DFT results

amorphous Al2O3, interstitial K, mean over sites, Fermi level at the valence band's top, against bcc K | DFT-r2SCAN (remark: the same calculation in HSE06 failed its lab check; a learned potential made the glass) | formation energy E^f[X^q] at q = +1: -1.46 eV | formation energy E^f[X^q] at q = 0: 2.90 eV
glassy La2Si2O7, fluorine at the oxygen position, site mean, εF = ε_VBM, chemical potentials taken from the total energies of the F2 and O2 molecules | DFT-HSE06 (remark: this method failed its lab check; a learned potential made the glass; the carrier often lies away from the defect) | formation energy E^f[X^q] at q = 0: 1.01 eV | formation energy E^f[X^q] at q = -1: 5.52 eV
glassy Y2O3, oxygen interstitial, mean across sites, Fermi energy at the valence band edge, with molecular O2 as the reference state | DFT-HSE06 (remark: this method failed its lab check; a learned potential made the glass; the carrier often lies away from the defect) | formation energy E^f[X^q] at q = +1: -0.86 eV
amorphous Si2N2O, interstitial H, mean over sites, Fermi level at the valence band's top, against H2 molecules | DFT-r2SCAN (remark: the same calculation in HSE06 failed its lab check in oxides; a learned potential made the glass) | formation energy E^f[X^q] at q = +1: -1.50 eV | formation energy E^f[X^q] at q = 0: 1.05 eV | formation energy E^f[X^q] at q = -1: 2.56 eV